Task: estimate the r²SCAN+SOC result for SiSn (P63mc).
Answer: unit cell volume 109.3 Å³, number of atoms in the cell 4 and volume per atom 27.33 Å³

Task: estimate the PBE+SOC result for CsCl-type LiAu.
Answer: unit cell volume (Z = 1) 30.02 Å³

Task: estimate the PBE+D3(BJ) result for WTaS4 (P-3m1).
Answer: unit cell volume 217.2 Å³ and number of formula units Z 2

Q: What does DFT-PBE give for HfTiO4 (Pmn21)?
A: The unit cell volume (12 atoms) is 227.4 Å³.

Task: estimate the DFT (r2SCAN) result for Ta6WMo (Fmmm).
Answer: unit cell volume 558.5 Å³, number of formula units Z 4 and volume per atom 17.45 Å³

Task: estimate the DFT-PBE result for Hg2ZnSTe2 (P3m1).
Answer: unit cell volume (Z = 1) 186.7 Å³

Task: estimate the r²SCAN+U+rVV10 result for MnGa2Cl8 (C2/m).
Answer: unit cell volume 570.5 Å³ and number of formula units Z 2

Q: What does DFT (r2SCAN) give for LiPd2AlO6 (C2/m)?
A: The unit cell volume (Z = 2) is 222.0 Å³ and the volume per atom is 11.10 Å³.

Q: What does DFT-PBE give for wurtzite GaAs?
A: The unit cell volume (Z = 2) is 95.95 Å³ and the volume per atom is 23.99 Å³.

Q: What does SevenNet-0 (machine-learned potential) give for SrCd2N2 (P-3m1)?
A: The unit cell volume (5 atoms) is 84.71 Å³ and the volume per atom is 16.94 Å³.

Task: estimate the DFT (r2SCAN) result for Ca2HfZrO6 (Fm-3m).
Answer: unit cell volume 550.1 Å³ and number of formula units Z 4

Q: What does DFT (r2SCAN) give for BaMg2O3 (C2/m)?
A: The unit cell volume (Z = 4) is 377.0 Å³.

Q: What does r²SCAN+rVV10 give for SnIr2Se3 (Pm)?
A: The unit cell volume is 119.3 Å³ and the number of atoms in the cell is 6.

Task: estimate the rev-vdW-DF2 result for Ni5SiSe2 (I4/mmm).
Answer: unit cell volume 224.9 Å³ and number of formula units Z 2

Q: What does DFT (r2SCAN) give for MgAlBO4 (Pnma)?
A: The unit cell volume (Z = 4) is 241.4 Å³.

Q: What does r²SCAN+rVV10 give for AsF (P21)?
A: The unit cell volume (Z = 36) is 1314 Å³.